{"compound": "AgCsPt", "space_group": "#131", "method": "r2SCAN", "remark": "the magnetic order is undecided", "net magnetic moment μ [μ_B/atom]": 0.11}
{"compound": "Al3Cu2Ni", "space_group": "#123", "method": "r2SCAN+rVV10", "mean density of states in a window of roughly ±0.2 eV centred on E_F [states/eV per atom]": 0.206}
{"compound": "CsCl-type HoHg(110)/cubic InSb(110) interface", "method": "r2SCAN+rVV10", "shortest film–substrate distance [Å]": 2.84, "interface dipole [eV]": -0.50}
{"compound": "CaPdAu2", "space_group": "R-3m", "method": "r2SCAN", "mean Ca Bader volume [Å3]": 14.2, "mean Pd Bader volume [Å3]": 19.9, "mean Au Bader volume [Å3]": 22.8}